DFT results

r2SCAN predicts that hexagonal Co1 Ge1 W1 [P-62m, no. 189] (spins alternating (0001) planes) (remark: doubtful: it includes the strain energy of another functional's geometry) has a total energy with respect to the ferromagnetically initialised solution of 93.34 meV per Co atom.